{"compound": "Ti3Nb3Sn2", "space_group": "R32", "system": "(0001) surface", "method": "DFT (r2SCAN)", "WF [eV]": 3.9}